DFT results

| Formula | Symmetry | Theory | Result |
|---|---|---|---|
| GaS (gallium monosulfide) | #166 | PBE+D3(BJ) | cell volume (hexagonal axes, Z = 6) 261.4 Å³ |
| Ba2BiSb2 | #71 | MACE-MPA-0 (machine-learned potential) | unit-cell volume (10 atoms) 373.8 Å³ |
| K3CoO3 | #12 | PBE+U | unit-cell volume (28 atoms) 513.0 Å³ |
| YPd2Mg3 | #191 | HSE03 | conventional cell volume 120.9 Å³; number of formula units Z 1; volume per atom 20.15 Å³ |
| Mn3Si (trimanganese silicide) | #223 | DFT (r2SCAN) | unit cell volume (Z = 2) 101.9 Å³ |
| TaTc2Ga | #225 | DFT (PBEsol) | volume of the unit cell (Z = 4) 237.0 Å³; volume per atom 14.81 Å³ |
| α-aluminum trihydride | - | DFT (PBEsol) | conventional cell volume (hexagonal axes, Z = 6) 191.4 Å³ |
| tetragonal strontium zirconium trioxide | - | DFT (PBEsol) | volume of the unit cell 274.0 Å³; number of formula units Z 4 |
| KCu4S3 | #123 | DFT (r2SCAN) | unit cell volume 138.3 Å³; number of formula units Z 1 |
| NaCl-type barium monosulfide | - | DFT-LDA | unit-cell volume (8 atoms) 249.2 Å³; volume per atom 31.15 Å³ |
| CoCuAl | #156 | PET-OMat-S (machine-learned potential) | volume of the conventional unit cell (3 atoms) 37.19 Å³ |
| Fe4Co4Pt | #44 | PET-OMat-S (machine-learned potential) | volume of the conventional unit cell (Z = 2) 214.2 Å³ |
| Na4CrSe2Br3 | P63/mmc | r2SCAN+rVV10 | cell volume (20 atoms) 459.8 Å³ |
| TlYIn2Br6 | R3 | r2SCAN+rVV10 | volume of the conventional unit cell (hexagonal axes, Z = 3) 1051 Å³ |
| rock-salt vanadium(III) nitride | - | DFT (r2SCAN) | unit cell volume (8 atoms) 69.21 Å³ |
| BaAg2O2 | #141 | DFT (PBEsol) | unit cell volume (Z = 4) 362.9 Å³ |